Hole transport in monoclinic Zn2Si2AsP3 (C2) was studied in HSE06 + spin-orbit coupling, where its peak relaxation-time-normalized power factor at room temperature with S at least 100 μV K⁻¹ in absolute value equals 12 ×10¹⁰ W/(m K² s).
Within DFT (r2SCAN), tetragonal CuRhNb (I4mm) is found to have a mean density of states in a window of roughly ±0.2 eV centred on EF of 0.820 states/eV per atom, a mean carrier speed at the Fermi energy of 2.483 10⁵ m/s, an orientationally averaged unscreened plasma frequency of 3.621 eV, an intraband plasma frequency ωp (E ∥ ab) of 3.770 eV, a c-axis unscreened plasma energy of 3.303 eV and a direction-averaged ρλ of 12.79 10⁻¹⁶ Ω m².
Within hybrid DFT (HSE06), a neutral vacant Ba site in orthorhombic Ga2BaGe2 (Cmcm) (30-atom supercell, elemental reference states) (remark: doubtful: it includes the strain energy of another functional's geometry) is found to have a defect formation energy of 2.95 eV.
Within hybrid DFT (HSE06), tetragonal Mg2CaBa2As2F4 (I4/mmm) is found to have a calculated Eg^dir of 2.19 eV.
Within hybrid DFT (HSE06), a chemically disordered alloy of ZnGexSi1−xP2 (x = 0.75) (I-42d) is found to have an Eg to the CB edge at the BZ-boundary k-point (0.5, 0.5, 0) of 2.20 eV.
hexagonal ZnPt3SrB (P6/mmm) was studied in DFT (r2SCAN), where its spectral width of the indefinite-permittivity range equals 0.00 eV and its average imaginary part of the interband relative permittivity (800–2500 nm) equals 31.
Within self-consistent phonons (a learned potential corrected by r2SCAN+rVV10, on DFT's structure as the potential relaxed it when warm), tetragonal thallium monoselenide is found to have a minimum T with no imaginary phonon modes (SCPH + r²SCAN-corrected MLIP) of 0.0 K, a SCPH anharmonicity σ at T = 600 K excluding zero-point fluctuations (interatomic potential corrected to the r2SCAN level) of 0.41, a SCPH static frequency of the lowest cell-doubling phonon at 600 K with an r2SCAN-corrected MLIP of 16 cm-1, a static-limit frequency of the softest q = 0 optical phonon at 600 K from SCPH with a machine-learned force field corrected to r²SCAN of 22 cm-1, a lowest optical phonon frequency at q = 0 in the static limit, if the mode is polar, at 600 K from SCPH with a machine-learned potential corrected to r2SCAN of 22 cm-1 and a static frequency of the softest supercell mode at 600 K from SCPH with an r2SCAN-corrected MLIP of 15 cm-1.
Within TASK, a (100) slab of orthorhombic Ni3Ge (Pmmn) (film thickness 8.1 Å) is found to have a vacuum work function of 4.62 eV.
orthorhombic GaKSb4 (Pnma) was studied in r2SCAN+rVV10, where its mean atomic volume equals 32.4 Å³/atom.
monoclinic CoCuAc2O6 (C2/m) was studied in r2SCAN+U, where its magnitude of ms(Cu) with SOC equals 0.86 μB, its magnitude of ms(Co) with SOC equals 2.75 μB and its total ms (with SOC) equals 2.00 μB per formula unit.
Within DFT (r2SCAN), a ScRu/silicon(110) stack is found to have a γ_int of -0.42 J m-2.
Within r2SCAN+rVV10 with HSE06 band edges, N incorporated on the Se sublattice in monoclinic arsenic triselenide (crystallographic site 4e, x/a = 0.13, y/b = 0.62, z/c = 0.6) (remark: further charges may be stable) is found to have a transition level ε(+/-) measured from the VBM of 0.42 eV and a transition level ε(+/-) measured down from the CBM of 1.58 eV.
A Zn-on-Ge antisite defect in wurtzite-stannite copper zinc germanium sulfide (Δμ at the growth limit of lowest defect ΔHf) was studied in r2SCAN with HSE06 band edges, where its formation energy (charge 0, Fermi level at VBM) equals 2.50 eV, its formation energy (charge -1, Fermi level at VBM) equals 2.62 eV and its formation energy (charge -2, Fermi level at VBM) equals 3.09 eV.
Within r2SCAN+rVV10, a (10-1) slab of monoclinic ZrTeSeS (P21/m) (terminated by Te over S) is found to have a direction-averaged surface stress (tensile positive) of 0.2 N/m.
In incorporated on the Cd sublattice in orthorhombic ZnCd3O4 (Pmn21) (4b site (0.25, 0.33, 0.5)) was studied in r2SCAN with HSE06 band edges (remark: further charges may be stable; Its formation energy is below zero at every Fermi level, so either the crystal takes up this defect in bulk, or a competing phase that would limit it isn't listed), where its transition level ε(+/0) measured from the VBM equals 1.29 eV and its transition level ε(+/0) measured down from the CBM equals 0.01 eV.
NbVCu2Ge4 (P4mm) was studied in OFR2, where its mean density of states in a window of roughly ±0.2 eV centred on EF equals 0.287 states/eV per atom.
Within optB88-vdW, C15 Cr2Nb is found to have a cell parameter a of 6.930 Å. Experimentally, Cr2Nb (Fd-3m) has a = 6.98 Å (C15).
Electron carriers in orthorhombic La3NS3 (Pnma) was studied in r2SCAN + spin-orbit coupling, where its 600 K Seebeck coefficient when doped to 1e+18 carriers per cubic centimeter equals -528 μV K⁻¹, its 600 K Seebeck coefficient when doped to 1e+19 carriers per cubic centimeter equals -332 μV K⁻¹, its 600 K Seebeck coefficient when doped to 1e+20 carriers per cubic centimeter equals -151 μV K⁻¹ and its 600 K Seebeck coefficient when doped to 1e+21 carriers per cubic centimeter equals -29 μV K⁻¹.
Hole transport in rhombohedral NaHF2 (sodium bifluoride) (R-3m) was studied in r2SCAN + spin-orbit coupling (remark: The holes are so heavy that they may hop rather than move in bands, which the calculation assumes), where its maximum power factor per unit relaxation time (PF/τ) at room temperature equals 31 ×10¹⁰ W/(m K² s), its maximum power factor per unit relaxation time (PF/τ) at 600 K equals 41 ×10¹⁰ W/(m K² s) and its maximum power factor per unit relaxation time (PF/τ) at 900 K equals 40 ×10¹⁰ W/(m K² s).
tetragonal AgCuPt (I4mm) was studied in DFT (r2SCAN), where its average imaginary part of the interband relative permittivity (800–2500 nm) equals 21.
Within DFT (r2SCAN), orthorhombic Al9Zn2Ca3 (Immm) is found to have an interband part of Im ε(ω) at a photon energy of 3 eV of 18 and an interband part of Im ε(ω) at a photon energy of 5 eV of 4.2.
Within r2SCAN+rVV10 and r2SCAN, orthorhombic gallium(III) selenide (remark: signs depend on the cell's orientation) is found to have a piezoelectric strain coefficient d15 of 7.0 pC/N, a piezoelectric strain coefficient d24 of 7.4 pC/N, a piezoelectric strain coefficient d31 of 1.2 pC/N, a piezoelectric strain coefficient d32 of 1.3 pC/N and a piezoelectric strain coefficient d33 of -0.5 pC/N.
Within DFT (r2SCAN), orthorhombic MgSr3GeN4 (Pnna) is found to have an energy above the convex hull of 0.0 meV/atom, a cohesive energy of 4.20 eV/atom and a density of 4.68 g/cm3.
Within DFT (r2SCAN), tetragonal Zn2Pd5MgY2 (P4/mbm) is found to have a zz component of the Y electric-field-gradient tensor in its principal axis system of -4.14 ×10²¹ V/m², an electric field gradient asymmetry η at the yttrium nucleus of 0.97, a zz component of the Mg electric-field-gradient tensor in its principal axis system of -0.23 ×10²¹ V/m², an electric field gradient asymmetry η at the magnesium nucleus of 0.00, a magnitude of the Mg quadrupole coupling constant of 1.11 MHz and a position of the highest-frequency peak in the magnesium NQR spectrum of 0.333 MHz.